DFT results

Formula  Symmetry  Case  Functional  Result
N6Ta3Zr  P21/m, No. 11  -  r²SCAN  compression modulus 295 GPa
CsGaF4  P4/mmm  -  r²SCAN  mean Bader charge on cesium atoms 0.94 e; mean Bader charge on gallium atoms 2.22 e; mean Bader charge on fluorine atoms -0.79 e
VO(AsO4)  Cc  -  r2SCAN+U  heat of formation -1.8 eV per atom
AgAu5Zn2  Pbam  -  r²SCAN  worst-axis ρ0λ 11.4 ×10⁻¹⁶ Ω m²
BaCaGa3  Cmcm  -  r²SCAN  mean Bader charge on barium atoms 1.21 e; mean Bader charge on calcium atoms 1.37 e; mean Bader charge on gallium atoms -0.86 e
PdPt4S8  R-3m, No. 166  -  r²SCAN  C_abs/V of a small sphere in water (400–700 nm) 14 μm²/μm³; C_abs/V of a small sphere in water (700–1350 nm) 7.8 μm²/μm³
Ce3CoSn  Pm-3m, No. 221  -  PET-OMat-S (machine-learned potential)  frequency of the lowest Γ-point optical mode (negative values denote imaginary frequencies) 51.29 cm-1
Fm-3m Pd(110) on P4/mmm NbRu(101)  -  -  r2SCAN+rVV10  work of separation (WoS) 4.58 J m⁻²; closest atomic contact across the interface 2.46 angstrom; contact potential difference Φ(film) − Φ(substrate) 0.42 eV
AgCl8H2Pb  P-1, No. 2  -  r2SCAN+rVV10  magnitude of the spin contribution to the silver magnetic moment in the presence of SOC 0.38 Bohr magnetons
ordered Mg0.5Hg0.5S  P3m1, No. 156  mercury on the sulfur site, Wyck. 1a, frac. coords. 0 0 0.63  r2SCAN with HSE06 band edges  E(2+/0) - E_VBM 1.35 eV; E_CBM - E(2+/0) 0.38 eV
LiMnP2S6  C2/c, No. 15  -  r2SCAN+rVV10  average electron effective mass 7.70 m_0
CuAu-I ordered InGaAs2  P-4m2  Si on Ga's site next to a vacancy of As, an ordered alloy  r²SCAN  E(2+/1+) - E_VBM -0.13 eV; E(1+/0) - E_VBM 0.20 eV
Tl2Cr2TiSe6  C2/m  -  HSE06  computed energy band gap 0.8 eV
Ag2Si2O5  Pbcn  -  r2SCAN shifted to the HSE06 gap  direct optical absorption onset E_onset at 1 μm⁻¹ 3.42 eV; computed blueshift of the absorption onset from the bandgap 0.56 eV; direct optical absorption onset E_onset at 10 μm⁻¹ 5.37 eV; 589 nm absorption coefficient due to k-conserving transitions 0.00 per μm; η_max of an ideal 0.5 μm thick solar cell (direct transitions only) 1.7 %
Hf2PPd8  Immm, No. 71  -  r²SCAN  reflectance dip wavelength 700 nm; minimum reflectance of the dip 44 %
Ag5Y4Zr  P4/mmm, No. 123  -  r²SCAN  worst-axis ρ0λ 22.2 ×10⁻¹⁶ Ω m²; transport spin polarization -23 %